Computed values

According to PET-OMAD-S (machine-learned potential), ordered Zn0.5Cd0.5N6 in P1, No. 1 has a cell volume of 217.0 Å³, a number of atoms in the cell of 14 and a volume per atom of 15.50 Å³. According to DFT (r2SCAN), Cd in R-3m has a conventional cell volume (hexagonal axes, 3 atoms) of 65.78 Å³.